Task: estimate the r2SCAN result for the (100) surface of theta-CuAl2 in I4/mcm (ending in half a plane of Cu over Al).
Answer: mean of the two principal surface stresses (tension positive) 0.2 N/m